Simulation summary

r2SCAN+rVV10 gives KHCl2 (P21/m) a volume of the conventional unit cell (8 atoms) of 198.2 Å³.
SevenNet-0 (machine-learned potential) predicts that Ta$_4$C$_2$SbAs (P$\bar{6}$m2, No. 187) has a unit-cell volume of 121.6 Å³ and a number of formula units Z of 1.
MACE-MPA-0 (machine-learned potential) predicts that Ni$_2$CuSn intermetallic (F$\bar{4}$3m, No. 216) has a unit cell volume (16 atoms) of 214.0 Å³ and a volume per atom of 13.38 Å³.
HISS predicts that FrRbAg2Te2 (P-3m1) has a unit cell volume of 221.9 Å³ and a number of atoms in the cell of 6.
PBE+D3(BJ) predicts that ScTaSb2Cl2 (P2/m) has a cell volume V of 137.9 Å³, a number of formula units Z of 1 and a volume per atom of 22.98 Å³.
r²SCAN predicts that antifluorite Li$_2$Se has a unit-cell volume (12 atoms) of 214.4 Å³.
GGA-PBEsol gives Sc4BiSe3 (Pmmm) a cell volume of 170.6 Å³, a number of formula units Z of 1 and a volume per atom of 21.32 Å³.
PET-OMAD-S (machine-learned potential) gives the molybdenum boride MoB (I4$_1$/amd, No. 141) a volume of the conventional unit cell (16 atoms) of 162.6 Å³ and a volume per atom of 10.17 Å³.
r2SCAN+rVV10 gives GeICl (P6$_3$mc, No. 186) a cell volume of 180.8 Å³, a number of formula units Z of 2 and a volume per atom of 30.13 Å³.
r²SCAN predicts that InGaAs$_2$O$_8$ (Immm, No. 71) has a unit-cell volume of 247.3 Å³ and a number of atoms in the cell of 24.
vdW-DF2 gives In6ZnGeN8 (P-42m) a unit-cell volume (16 atoms) of 255.8 Å³ and a volume per atom of 15.99 Å³.
r²SCAN gives Eu$_2$ZnH$_4$Br$_2$ (C2/c, No. 15) a cell volume of 639.4 Å³ and a number of formula units Z of 4.
r²SCAN gives the magnesium hafnium fluoride MgHfF$_6$ (R$\bar{3}$, No. 148) a unit cell volume (hexagonal axes, Z = 3) of 358.6 Å³ and a volume per atom of 14.94 Å³.
r²SCAN predicts that BeAl2SiN4 (Pmn21) has a volume of the conventional unit cell of 150.1 Å³, a number of formula units Z of 2 and a volume per atom of 9.380 Å³.
MACE-MPA-0 (machine-learned potential) predicts that the strontium titanium oxide SrTiO$_3$ (R3m, No. 160) has a volume of the unit cell (hexagonal axes, 15 atoms) of 185.6 Å³ and a volume per atom of 12.37 Å³.
r²SCAN predicts that MoWIr4Al2 (P4/mmm) has a unit-cell volume of 113.2 Å³ and a number of formula units Z of 1.
GGA-PBE gives the yttrium lutetium oxide YLuO$_3$ (R32, No. 155) a conventional cell volume (hexagonal axes, Z = 6) of 431.9 Å³ and a volume per atom of 14.40 Å³.
GGA-PBE predicts that the magnesium zinc hafnium oxide MgZnHf$_2$O$_6$ (R3, No. 146) has a unit cell volume (hexagonal axes) of 354.5 Å³, a number of formula units Z of 3 and a volume per atom of 11.82 Å³.
r²SCAN gives the vanadium rhenium hydride V$_5$ReH$_3$ (Cm, No. 8) a unit cell volume (18 atoms) of 175.5 Å³.
r²SCAN predicts that KRhSn2S6 (P-31m) has a conventional cell volume (Z = 1) of 272.3 Å³.
r2SCAN-L gives MgPd$_2$Ga intermetallic (Fm$\bar{3}$m, No. 225) a cell volume V (16 atoms) of 241.2 Å³ and a volume per atom of 15.07 Å³.
GGA-PBE predicts that C15 UIr$_2$ has a conventional cell volume of 426.5 Å³ and a number of atoms in the cell of 24.
PET-OMAD-S (machine-learned potential) predicts that Zr$_2$Tl$_3$Al$_3$ intermetallic (P$\bar{4}$m2, No. 115) has a unit cell volume of 161.5 Å³ and a number of formula units Z of 1.
r²SCAN predicts that LiAg3Cl4 (I-42m) has a volume of the unit cell (Z = 2) of 399.6 Å³.